According to DFT-PBEsol, Mg2Zn3CdSe4Te2 (space group #1) has a conventional cell volume (Z = 1) of 317.2 Å³ and a volume per atom of 26.43 Å³.

According to PET-MAD-S 1.6 (machine-learned potential), AgSnSiAs3 (space group P1) has a unit cell volume (Z = 2) of 300.0 Å³.

According to PET-OMat-S (machine-learned potential), Al2SbBi (space group #166) has a unit cell volume (hexagonal axes) of 299.8 Å³ and a number of formula units Z of 3.

According to r2SCAN+D3(BJ), N4IBr3Cl4 (space group #2) has a cell volume of 342.1 Å³ and a number of formula units Z of 1.

At the rVV10 level, Al4S4TeSe (space group Cm) shows a unit cell volume of 467.4 Å³, a number of formula units Z of 2 and a volume per atom of 23.37 Å³.

According to MACE-MPA-0 (machine-learned potential), SbGa7PAs7 (space group #8) has a unit cell volume of 775.3 Å³ and a number of formula units Z of 2.

At the OFR2 level, Ti2WNbC4 (space group P4mm) shows a unit cell volume of 83.40 Å³ and a number of formula units Z of 1.

According to SevenNet-l3i5 (machine-learned potential), Cu6InSn (space group #123) has a cell volume (8 atoms) of 115.3 Å³.

At the mBEEF level, WRu (space group Pm-3m) shows a volume of the unit cell (2 atoms) of 29.32 Å³.

According to r2SCAN+D3(BJ), C8H10 (space group #61) (remark: doubtful: two programs disagree under rVV10) has a unit-cell volume (Z = 4) of 651.8 Å³.

At the DFT-PBE level, MgZnO2 (space group #129) shows a unit cell volume (8 atoms) of 79.27 Å³ and a volume per atom of 9.908 Å³.

At the MS1 level, SrMg4Ge3 (space group #123) shows a conventional cell volume of 182.1 Å³ and a number of atoms in the cell of 8.

At the WC level, Mg2HgZnSe2S2 (space group #5) shows a cell volume of 383.7 Å³ and a number of formula units Z of 2.

At the DFT-PBE level, BaSrSbVO6 (space group Pm) shows a cell volume V of 175.4 Å³ and a number of formula units Z of 1.

According to N12, Ta3V2 (space group Fmmm) has a unit-cell volume of 317.0 Å³ and a number of formula units Z of 4.

At the MACE-MPA-0 (machine-learned potential) level, HfZr2TiSe8 (space group P-42m) shows a volume of the conventional unit cell of 284.2 Å³, a number of formula units Z of 1 and a volume per atom of 23.68 Å³.